First-principles data

compound & symmetry & system & method & cubic forces at classical thermal displacements percent of harmonic & four phonon percent of heat carrying phonons scattering & tunnelling percent of conductivity \\
\hline
Sr2TmTaO6 & P21/c, #14 & T/K = 300 & r²SCAN & 15 & 11 & 14 \\